First-principles data

Crystal & Symmetry & Method & Remark & Result \\
\hline
4H hexagonal perovskite BaRhO$_{3}$ & - & r2SCAN & - & reflectance (450 nm) 18 %; reflectance (550 nm) 23 %; reflectance (633 nm) 21 %; reflectance (650 nm) 20 % \\
Cu1 Ga4 Rh5 & P4/mmm, tetragonal & GAM & doubtful: it includes the strain energy of another functional's geometry & energy of formation -0.8 eV per atom \\
Ce5Y2O13 & R3m & r2SCAN shifted to the HSE06 gap & - & onset of direct absorption at 1 per μm 3.02 eV; theoretical onset above band gap 0.31 eV; onset of direct absorption at 10 per μm 3.69 eV; direct absorption at 589 nm 0.00 per μm; efficiency of an ideal solar cell 0.5 μm thick by direct absorption 3.9 % \\
MgGeN$_{2}$ (010) (Pna2$_{1}$)/Bi$_{2}$MoO$_{6}$ (100) (Pca2$_{1}$) stack & - & r2SCAN+rVV10 with HSE06 band edges & - & valence offset (film less substrate) 0.272 eV; conduction offset (film less substrate) 1.39 eV \\
NiNbSbO6 & P-421m & r2SCAN+U, with HSE06's ε∞ & - & static permittivity 72 \\
Remeika phase Tb$_{3}$Co$_{4}$Sn$_{13}$ & - & r2SCAN & - & energy of formation -0.3 eV per atom \\
Bi1 O3 Y1 & C2/c, monoclinic & r2SCAN & - & nearest neighbours (Bi–O) 2.13 Å; nearest neighbours (Y–O) 2.23 Å \\
Cu4 Ge3 Sn1 Sr2 & P$\bar{4}$m2, tetragonal & r2SCAN & - & field gradient Vzz (Sr) 2.35 ×10²¹ V/m²; field gradient's asymmetry (Sr) 0.21; quadrupole coupling size (Sr) 17.3 MHz; highest NQR line (Sr) 2.88 MHz; field gradient Vzz (Sn) -18.4 ×10²¹ V/m²; field gradient's asymmetry (Sn) 0.00 \\
Ga1 In1 Na2 Se4 & I$\bar{4}$, tetragonal & PET-OMAD-S (machine-learned potential) & - & lowest optical phonon at the zone centre (negative if imaginary) 44.99 cm⁻¹ \\
Mg1 Pd2 Sc1 & P4/mmm, tetragonal & r2SCAN & - & reflectance (450 nm) 37 %; reflectance (550 nm) 54 %; reflectance (633 nm) 57 %; reflectance (650 nm) 58 % \\
CaZn$_{2}$P$_{2}$ (10$\bar{1}$1) (P$\bar{3}$m1)/KBiS$_{2}$ (10$\bar{1}$1) (R$\bar{3}$m) stack & - & r2SCAN+rVV10 with HSE06 band edges & - & valence offset (film less substrate) 1.31 eV; conduction offset (film less substrate) 1.11 eV \\
Ag2 Bi2 O2 S1 Se1 & P4mm, tetragonal & r2SCAN shifted to the HSE06 gap with spin–orbit coupling & - & theoretical onset above band gap 0.40 eV; onset of direct absorption at 10 per μm 1.96 eV; direct absorption at 589 nm 16 per μm; efficiency of an ideal solar cell 0.5 μm thick by direct absorption 21.0 % \\